Computed values

Formula & Symmetry & System & Method & Surface electron affinity [eV] \\
\hline
SrTiB₂O₆ & #148 & (011̄2) slab, top layer a half layer of O, then B, O, a half layer of O and SrTi, from the bulk band edges & r²SCAN & 4.0 \\
SrSnP₂O₈ & #15 & (311) slab, top layer a half layer of O, then a half layer of O and O, from the bulk band edges & r²SCAN & 3.6 \\